RbGeClF2 (space group P21/m) / HSE06 / calculated Eg^dir: 4.47 eV / calculated band-gap energy (incl. SOC): 4.45 eV
trigonal Ca2MnO3 (space group P-3m1) / r2SCAN+U / shear modulus of elasticity: 69.7 GPa / Young modulus: 177 GPa / ν: 0.27 / ρ: 3.97 g/cm³ / B: 129 GPa / universal anisotropy index A^U: 0.16
hexagonal Ti2AlC(0001)/cubic ScPtSb(110) / r2SCAN+rVV10 / d_min (film–substrate): 2.54 Å / dipole-induced potential shift at the interface: 0.842 eV
tetragonal Sn5SSe3Te (space group I4mm) / vdW-DF-cx / calculated bandgap: 0.0 eV